RuZn [P4/nmm] was studied in r2SCAN, where its reflectance at 450 nm equals 67 %, its reflectance at 550 nm equals 64 %, its reflectance at 633 nm equals 64 % and its reflectance at 650 nm equals 64 %.
CdZnTeSe [Cc] was studied in r²SCAN and r²SCAN+rVV10, where its largest linear electro-optic coefficient equals 4.67 pm/V, its largest EO figure of merit n³r equals 91.1 pm/V and its maximum electro-optic figure of merit n³r/ε (ε along the field) equals 8.81 pm/V.